DFT results

Cu3NiSi4O12 (space group P2/m)
functional: r2SCAN+U
formation energy from the elements: -2.19 eV atom⁻¹

PrY3In4(AsO4)8 (space group I-42m)
functional: B3LYP
formation energy from the elements: -1.97 eV atom⁻¹

ZnIn2S2TeSe (space group P1)
functional: MACE-MPA-0 (machine-learned potential)
formation energy from the elements: -0.56 eV atom⁻¹

BaZnBi2 (space group I4/mmm)
functional: r2SCAN+rVV10
formation energy from the elements: -0.62 eV atom⁻¹